Calculated properties

1. orthorhombic SnB5O7F3 (Cmc2_1, No. 36): r2SCAN meta-GGA cell volume (Z = 4) 700.2 Å³
2. tetragonal Y2HfN3 (I4/mmm, No. 139): revTPSS cell volume (12 atoms) 161.0 Å³
3. cubic Mg2Ni (Fm-3m, No. 225): DFT-LDA cell volume 214.5 Å³, number of formula units Z 4, volume per atom 17.88 Å³
4. cubic Rh2Ge (Fm-3m, No. 225): DFT (PBEsol) cell volume (Z = 4) 183.1 Å³
5. elemental gallium-III (I4/mmm, No. 139): DFT-LDA cell volume 34.20 Å³, number of atoms in the cell 2
6. cubic TaBe (Pm-3m, No. 221): DFT (PBE) cell volume (2 atoms) 26.80 Å³
7. orthorhombic IrPtP4 (Pbca, No. 61): r2SCAN meta-GGA cell volume 738.7 Å³, number of formula units Z 8
8. hexagonal MoRu7 (P-6m2, No. 187): SevenNet-0 (machine-learned potential) cell volume 114.1 Å³, number of atoms in the cell 8
9. monoclinic NiFe2Cl8 (C2/m, No. 12): r2SCAN+U cell volume (22 atoms) 512.8 Å³, volume per atom 23.31 Å³
10. rhombohedral P4S3Br2 (R3m, No. 160): r2SCAN+D4 cell volume (hexagonal axes) 835.9 Å³, number of formula units Z 3
11. orthorhombic Co4AlGa2Ge (Pmmm, No. 47): DFT (PBEsol) cell volume 91.97 Å³, number of atoms in the cell 8, volume per atom 11.50 Å³
12. tetragonal PbSe2F10 (P-4m2, No. 115): r2SCAN meta-GGA cell volume 205.9 Å³, number of atoms in the cell 13